Computed values

r²SCAN+rVV10 predicts that Na3Tl3PbCl8 (space group R-3m) has an EFG V_zz (Na) of -0.145 ×10²¹ V/m², an asymmetry parameter of the electric field gradient at Na of 0.35, a modulus of the sodium nuclear quadrupole coupling e²Qq/h of 0.366 MHz, a highest pure quadrupole resonance frequency of sodium of 0.186 MHz, an EFG V_zz (Tl) of -6.29 ×10²¹ V/m² and an asymmetry parameter of the electric field gradient at Tl of 0.13.
r²SCAN gives Mg5Rh2AgIn2 (space group P4/mbm) an EFG V_zz (Rh) of 2.14 ×10²¹ V/m², an asymmetry parameter of the electric field gradient at Rh of 0.09, an EFG V_zz (Ag) of -4.03 ×10²¹ V/m², an asymmetry parameter of the electric field gradient at Ag of 0.00, an EFG V_zz (In) of -18.4 ×10²¹ V/m² and an asymmetry parameter of the electric field gradient at In of 0.16.
r²SCAN gives Rb2Ag(CO3)2 (space group C2/m) an EFG V_zz (Rb) of 2.66 ×10²¹ V/m², an asymmetry parameter of the electric field gradient at Rb of 0.93, a modulus of the rubidium nuclear quadrupole coupling e²Qq/h of 8.60 MHz, a highest pure quadrupole resonance frequency of rubidium of 4.88 MHz, an EFG V_zz (Ag) of 7.48 ×10²¹ V/m² and an asymmetry parameter of the electric field gradient at Ag of 0.27.
r²SCAN gives La2In2Ga (space group C2/m) an EFG V_zz (Ga) of 1.99 ×10²¹ V/m², an asymmetry parameter of the electric field gradient at Ga of 0.40, a modulus of the gallium nuclear quadrupole coupling e²Qq/h of 8.21 MHz and a highest pure quadrupole resonance frequency of gallium of 4.21 MHz.
r²SCAN+rVV10 predicts that Sr2Pd2Bi3 (space group Cmcm) has an EFG V_zz (Pd) of -1.72 ×10²¹ V/m², an asymmetry parameter of the electric field gradient at Pd of 0.40, a modulus of the palladium nuclear quadrupole coupling e²Qq/h of 27.5 MHz and a highest pure quadrupole resonance frequency of palladium of 8.00 MHz.
r²SCAN+rVV10 gives Rb2SrMgI6 (space group R-3) an EFG V_zz (Rb) of 1.98 ×10²¹ V/m², an asymmetry parameter of the electric field gradient at Rb of 0.00, a modulus of the rubidium nuclear quadrupole coupling e²Qq/h of 6.40 MHz, a highest pure quadrupole resonance frequency of rubidium of 3.20 MHz, an EFG V_zz (Sr) of 1.51 ×10²¹ V/m² and an asymmetry parameter of the electric field gradient at Sr of 0.00.
r²SCAN predicts that Mg2HfNi9 (space group R-3m) has an EFG V_zz (Mg) of 0.11 ×10²¹ V/m², an asymmetry parameter of the electric field gradient at Mg of 0.00, a modulus of the magnesium nuclear quadrupole coupling e²Qq/h of 0.520 MHz, a highest pure quadrupole resonance frequency of magnesium of 0.156 MHz, an EFG V_zz (Hf) of 22.5 ×10²¹ V/m² and an asymmetry parameter of the electric field gradient at Hf of 0.00.
r²SCAN predicts that Zr3RuCu2 (space group P-3m1) has an EFG V_zz (Ru) of -1.51 ×10²¹ V/m², an asymmetry parameter of the electric field gradient at Ru of 0.00, a modulus of the ruthenium nuclear quadrupole coupling e²Qq/h of 16.7 MHz, a highest pure quadrupole resonance frequency of ruthenium of 5.02 MHz, an EFG V_zz (Cu) of -0.10 ×10²¹ V/m² and an asymmetry parameter of the electric field gradient at Cu of 0.00.
r²SCAN predicts that La4O2Se3 (space group C2/m) has an EFG V_zz (O) of 0.40 ×10²¹ V/m², an asymmetry parameter of the electric field gradient at O of 0.02, a modulus of the oxygen nuclear quadrupole coupling e²Qq/h of 0.246 MHz and a highest pure quadrupole resonance frequency of oxygen of 0.074 MHz.
r²SCAN predicts that Y3PdIn2Al3 (space group P-62m) has an EFG V_zz (In) of -13.9 ×10²¹ V/m², an asymmetry parameter of the electric field gradient at In of 0.00, a modulus of the indium nuclear quadrupole coupling e²Qq/h of 259 MHz, a highest pure quadrupole resonance frequency of indium of 43.1 MHz, an EFG V_zz (Al) of -1.44 ×10²¹ V/m² and an asymmetry parameter of the electric field gradient at Al of 0.35.
r²SCAN+rVV10 gives Tl3SrGa3I8 (space group R-3m) an EFG V_zz (Tl) of -2.89 ×10²¹ V/m², an asymmetry parameter of the electric field gradient at Tl of 0.05, an EFG V_zz (Sr) of 0.60 ×10²¹ V/m², an asymmetry parameter of the electric field gradient at Sr of 0.00, a modulus of the strontium nuclear quadrupole coupling e²Qq/h of 4.40 MHz and a highest pure quadrupole resonance frequency of strontium of 0.733 MHz.
r²SCAN predicts that Sc4NTe3 (space group Cmmm) has an EFG V_zz (N) of -2.80 ×10²¹ V/m², an asymmetry parameter of the electric field gradient at N of 0.38, a modulus of the nitrogen nuclear quadrupole coupling e²Qq/h of 1.39 MHz and a highest pure quadrupole resonance frequency of nitrogen of 1.17 MHz.
r²SCAN+rVV10 gives Hg(HF)2(AsF6)2 (space group P-1) an EFG V_zz (As) of 2.79 ×10²¹ V/m², an asymmetry parameter of the electric field gradient at As of 0.73, a modulus of the arsenic nuclear quadrupole coupling e²Qq/h of 21.0 MHz, a highest pure quadrupole resonance frequency of arsenic of 11.4 MHz, an EFG V_zz (H) of 3.26 ×10²¹ V/m² and an asymmetry parameter of the electric field gradient at H of 0.02.
r²SCAN predicts that Ca2Cu4AgGa3 (space group P-4m2) has an EFG V_zz (Ca) of 0.57 ×10²¹ V/m², an asymmetry parameter of the electric field gradient at Ca of 0.31, a modulus of the calcium nuclear quadrupole coupling e²Qq/h of 0.567 MHz, a highest pure quadrupole resonance frequency of calcium of 0.120 MHz, an EFG V_zz (Ag) of 3.50 ×10²¹ V/m² and an asymmetry parameter of the electric field gradient at Ag of 0.00.
r²SCAN gives LaYRh2Ga2 (space group P-3m1) an EFG V_zz (La) of -12.4 ×10²¹ V/m², an asymmetry parameter of the electric field gradient at La of 0.00, a modulus of the lanthanum nuclear quadrupole coupling e²Qq/h of 61.8 MHz, a highest pure quadrupole resonance frequency of lanthanum of 13.2 MHz, an EFG V_zz (Y) of -3.66 ×10²¹ V/m² and an asymmetry parameter of the electric field gradient at Y of 0.00.
r²SCAN predicts that Y2RuAu (space group P4/mmm) has an EFG V_zz (Y) of -0.04 ×10²¹ V/m², an EFG V_zz (Ru) of 5.43 ×10²¹ V/m², an asymmetry parameter of the electric field gradient at Ru of 0.00, a modulus of the ruthenium nuclear quadrupole coupling e²Qq/h of 60.4 MHz and a highest pure quadrupole resonance frequency of ruthenium of 18.1 MHz.